PBEsol run on cubic BiO3V (Pm-3m) (remark: not the ground state) finished: cell volume V (Z = 1) = 57.64 Å³
HSE12s+SOC run on hexagonal NiPbY (P6_3/mmc) finished: cell volume V = 126.8 Å³, number of atoms in the cell = 6
r2SCAN+D3(BJ) run on Zr2TiS3H3I3 (Cm) finished: cell volume V (Z = 2) = 453.7 Å³
r2SCAN+rVV10 run on cubic Cl6Cs2KY (Fm-3m) finished: cell volume V = 1358 Å³, number of atoms in the cell = 40
r2SCAN run on Zr7Se (Fm-3m) finished: cell volume V = 701.1 Å³, number of formula units Z = 4
r2SCAN+rVV10 run on Tb(NO3)3 (P21/c) finished: cell volume V (Z = 4) = 636.0 Å³, volume per atom = 12.23 Å³
r2SCAN+U run on monoclinic CoFeH2O4 (P2_1/c) finished: cell volume V = 121.0 Å³, number of atoms in the cell = 16
LDA run on SiC (Imm2) finished: cell volume V (12 atoms) = 125.3 Å³, volume per atom = 10.44 Å³
r2SCAN run on tetragonal IrO4Sr2 (I4/mmm) finished: cell volume V = 193.8 Å³, number of formula units Z = 2, volume per atom = 13.84 Å³
Stillinger-Weber (force field) run on triclinic Cd2S2SeZn (P1) finished: cell volume V = 278.9 Å³, number of atoms in the cell = 12
PET-OMat-S (machine-learned potential) run on monoclinic Ge2Hg3K2Se8 (C2) finished: cell volume V (30 atoms) = 954.1 Å³
BEEF-vdW run on tetragonal Sc4ZnZr (P4/mmm) finished: cell volume V = 134.9 Å³, number of atoms in the cell = 6, volume per atom = 22.49 Å³
PBEsol run on NbInSn (Cmcm) finished: cell volume V = 243.5 Å³, number of formula units Z = 4
r2SCAN+D3 run on YAG (Al5O12Y3) finished: cell volume V (Z = 8) = 1718 Å³
vdW-DF-cx run on monoclinic Si4Ti3Zr (Cm) finished: cell volume V = 246.8 Å³, number of formula units Z = 2, volume per atom = 15.43 Å³
rev-vdW-DF2 run on InGa3Se2S2 (P3m1) finished: cell volume V = 197.6 Å³, number of formula units Z = 1
r2SCAN run on hexagonal BiZr3 (P6_3/mmc) finished: cell volume V (8 atoms) = 183.8 Å³, volume per atom = 22.98 Å³
PBEsol run on rhombohedral ordered Na0.5Li0.5TaS3 (R32) finished: cell volume V (hexagonal axes) = 593.4 Å³, number of atoms in the cell = 30
LDA run on orthorhombic Ca3OSi (Imma) finished: cell volume V = 390.8 Å³, number of formula units Z = 4
LDA run on B1 GaSb finished: cell volume V = 184.1 Å³, number of formula units Z = 4
r2SCAN run on hexagonal In2Nb2Pb13S3 (P-6m2) finished: cell volume V (Z = 1) = 545.0 Å³
PET-OMAD-S (machine-learned potential) run on Ba2HfTiRh2As4 (C222) finished: cell volume V (20 atoms) = 440.5 Å³
PBEsol run on HfAl3 (Fmmm) (remark: doubtful: it relaxed to a cell whose proportions differ from the given one's by over 8%) finished: cell volume V (32 atoms) = 539.1 Å³, volume per atom = 16.85 Å³
r2SCAN+rVV10 run on C18H12F4I2N2 (P-1) finished: cell volume V (38 atoms) = 438.1 Å³